Calculations on C6H5ClN6 in Pc, no. 7 with r²SCAN+rVV10 yield a nearest-neighbour bond length d(H–N) of 1.01 angstrom, a nearest-neighbour bond length d(C–H) of 1.08 angstrom, a nearest-neighbour bond length d(C–N) of 1.30 angstrom, a minimum N–N interatomic distance of 1.36 angstrom and a nearest-neighbour bond length d(C–Cl) of 1.75 angstrom.
With r²SCAN, we obtain for Ca2BN2F in Pnma, no. 62 a mass density of 2.76 g cm⁻³, a formation energy ΔEcp relative to the most competing phases of -20 meV atom⁻¹ and a cohesive energy Ec of 5.57 eV atom⁻¹. As measured, it has a density of 2.745 g/cm³ (orthorhombic, from X-ray cell).
Calculations on Cu3AsS4 in P-43m, no. 215 (uniaxial strain ∥ [001]: +3%) with r²SCAN yield an electronic DOS in a window of about ±0.2 eV centered on the Fermi energy of 0.282 states/eV per atom, a ΔE vs. the undeformed cell of 3.005 meV atom⁻¹ and an applied uniaxial stress (σ > 0 for tension) of 1.723 GPa.
Calculations on VO(PO4) in Cc, no. 9 with TASK yield a calculated difference between the minimum direct gap and the fundamental gap with the TASK functional of 0.00 eV.
With r²SCAN+U, we obtain for NiSn(SO4)2 in C2/m, no. 12 a Ni 3d PDOS per atom integrated over occupied states of 8.2, a Ni 3d-band center vs. VBM (occupied states) of -2.71 eV, a Sn 5s PDOS per atom integrated over occupied states of 1.9, a Sn 5s-band center vs. VBM (occupied states) of -3.29 eV, a Sn 5p PDOS per atom integrated over occupied states of 0.8 and a Sn 5p-band center vs. VBM (occupied states) of -4.81 eV.
With r²SCAN+U, we obtain for a random alloy of Y2Mo0.5Ti1.5O7 in Fd-3m a mean Mo–O NN distance of 2.03 angstrom and a mean Ti–O NN distance of 1.96 angstrom.
Calculations on InOF in P41212, no. 92 with r²SCAN yield a K/μ of 3.20, a P-wave velocity VP of 5.55 km s⁻¹, a vt of 2.61 km s⁻¹, an average elastic wave velocity vm of 2.94 km s⁻¹, a characteristic Debye temperature Θ of 366 K and a minimum phonon thermal conductivity of 1.0 W/(m·K).
Calculations on C10H18O4 in P-1, no. 2 with r²SCAN+rVV10 yield an average Bader charge of C of 0.42 e, an average Bader charge of H of 0.03 e and an average Bader charge of O of -1.20 e.
With r²SCAN, we obtain for GaAl5N6 in P31m, no. 157 a lattice constant a of 5.400 angstrom, a unit cell dimension c of 5.018 angstrom, a mass density of 3.783 g cm⁻³ and a nearest-neighbor distance averaged over all atoms of 1.891 angstrom.
With r²SCAN, we obtain for Al in R-3m an average Bader charge of Al of 0.00 e.
With HSE, we obtain for the Sn_In defect in luzonite-type In0.75Ga0.25As in P-43m, no. 215 an E(+/0) - E_VBM of 0.58 eV and an E_CBM - E(+/0) of 0.00 eV.
With r²SCAN+rVV10, we obtain for K2BaCaCl6 in P21/c, no. 14 a K 3p PDOS per atom integrated over occupied states of 6.0, a K 3p-band center vs. VBM (occupied states) of -10.98 eV, a Ba 5p PDOS per atom integrated over occupied states of 6.0, a Ba 5p-band center vs. VBM (occupied states) of -10.10 eV, a Cl 3p PDOS per atom integrated over occupied states of 5.8 and a Cl 3p-band center vs. VBM (occupied states) of -0.73 eV.